Q: What does mBEEF give for MgLaNi₂Sb₂ (P-3m1, no. 164) (on the lattice of MgLaNi2As2)?
A: The density of states within about 0.2 eV of the Fermi level is 0.426 states/eV per atom.

Q: What does LDA (VWN) give for Cu₆Sn (R-3m, no. 166)?
A: The density of states within about 0.2 eV of the Fermi level is 0.291 states/eV per atom.

Task: estimate the DFT-r2SCAN result for digadolinium carbide (R-3m, no. 166) (-3% uniaxial strain along [0001], other dimensions held).
Answer: density of states within about 0.2 eV of the Fermi level 0.509 states/eV per atom, mean Fermi velocity 3.293 10⁵ m/s, spin polarisation near the Fermi level 11.46 %, largest spin moment on one atom 7.197 μB, energy relative to the unstrained cell 4.756 meV/atom and uniaxial stress, positive in tension -1.651 GPa

Task: estimate the optB88-vdW result for Ca₂AuZn₆ (P-3m1, no. 164) (remark: doubtful).
Answer: density of states within about 0.2 eV of the Fermi level 0.448 states/eV per atom